Within r²SCAN+rVV10, amorphous 40.2HfO$_2$–34.5MgO–14.9Al$_2$O$_3$–10.3TiO$_2$ (mol%) (remark: a learned potential made the glass) is found to have a mass density ρ$_m$ of 5.900 g/cm3, a Young's modulus E of 139.731 GPa, an average coordination number of the cations of 5.372, a mean bond length ⟨d⟩ of 2.002 Å and a ΔE$_f$ of -3.364 eV atom⁻¹.